Computed values

Crystal & Space group & Method & Magnitude of the longitudinal piezoelectric coefficient d_33 along c [pC/N] \\
\hline
Cd1 I2 O6 & P21 & PBEsol, for one domain at 0 K & 0.0 \\
aluminogermanate sodalite Na4Al3Ge3O12I & - & r2SCAN, for one domain at 0 K & 0.0 \\
Ca1 Li2 O4 Si1 & Pmn21 & r2SCAN, for one domain at 0 K & 7.8 \\
K3 O4 Ta1 & Pmn21 & r2SCAN, for one domain at 0 K & 43.7 \\